Formula; Symmetry; Method; Result
triclinic AuMgF5; P-1; DFT-r2SCAN; volume of the conventional unit cell (7 atoms) 95.48 Å³
monoclinic SnAuPd3; C2/c; DFT-r2SCAN; "volume of the conventional unit cell (Z = 4) 328.2 Å³; volume per atom 16.41 Å³"
hexagonal Ni5TiGe; P6_3/mmc; DFT-r2SCAN; "volume of the conventional unit cell (Z = 2) 165.2 Å³; volume per atom 11.80 Å³"
stannite Ag2CdGeSe4; I-42m; r2SCAN+rVV10; volume of the conventional unit cell (Z = 2) 415.8 Å³
monoclinic GaZnCuSe3; Cm; r2SCAN+rVV10; "volume of the conventional unit cell 262.2 Å³; number of atoms in the cell 12"
monoclinic HgLi2GeS3Se; Cm; DFT-r2SCAN; volume of the conventional unit cell (Z = 2) 352.5 Å³
orthorhombic SnCd2O4; Pbam; DFT-HSE06; "volume of the conventional unit cell 177.3 Å³; number of atoms in the cell 14; volume per atom 12.66 Å³"
cubic Cd6SiTe8; F-43m; r2SCAN+rVV10; "volume of the conventional unit cell (60 atoms) 2013 Å³; volume per atom 33.55 Å³"
tetragonal GaZn2Nb; P4/mmm; DFT-r2SCAN; "volume of the conventional unit cell (Z = 1) 59.88 Å³; volume per atom 14.97 Å³"
monoclinic Ta4TiAlLa4TlO20; P2_1; DFT-r2SCAN; "volume of the conventional unit cell 820.9 Å³; number of formula units Z 2"
tetragonal Cd2PtEuGe; I4mm; DFT-r2SCAN; "volume of the conventional unit cell 222.6 Å³; number of atoms in the cell 10"
hexagonal VS; P6_3/mmc; DFT-r2SCAN; "volume of the conventional unit cell (4 atoms) 62.68 Å³; volume per atom 15.67 Å³"
NpCm2N4; Pbam; DFT-r2SCAN; volume of the conventional unit cell (14 atoms) 206.9 Å³
cubic AlLa3B; Pm-3m; MS2; "volume of the conventional unit cell 146.3 Å³; number of formula units Z 1"
K2NiAs2; Cmcm; DFT-PBE; "volume of the conventional unit cell 540.6 Å³; number of formula units Z 4; volume per atom 27.03 Å³"
fcc Rh; -; DFT-PBE; "volume of the conventional unit cell 56.56 Å³; number of atoms in the cell 4; volume per atom 14.14 Å³"